DFT results

Nb3WO8 [P2/m]
functional: PBE
volume of the conventional unit cell: 141.7 Å³
number of atoms in the cell: 12

trigonal Nb₆CN₂ [P3̄1m]
functional: r2SCAN
volume of the conventional unit cell (9 atoms): 122.9 Å³

Bi2MnScO6 [P-1]
functional: r2SCAN
volume of the conventional unit cell (Z = 2): 251.4 Å³

triclinic Au₂InAlS₂Se₂ [P1]
functional: rev-vdW-DF2
volume of the conventional unit cell: 192.5 Å³
number of formula units Z: 1
volume per atom: 24.07 Å³

monoclinic SnGeTi₂O₆ [Pm]
functional: rVV10
volume of the conventional unit cell: 145.1 Å³
number of atoms in the cell: 10
volume per atom: 14.51 Å³

monoclinic Zr₆Ni₂ON [C2/m]
functional: r2SCAN
volume of the conventional unit cell: 321.8 Å³
number of atoms in the cell: 20

beta-Lu₂Si₂O₇
functional: PBEsol
volume of the conventional unit cell: 276.3 Å³
number of atoms in the cell: 22
volume per atom: 12.56 Å³

trigonal Na₂SnCl₆ [P3̄1m]
functional: r²SCAN+rVV10
volume of the conventional unit cell: 236.3 Å³
number of atoms in the cell: 9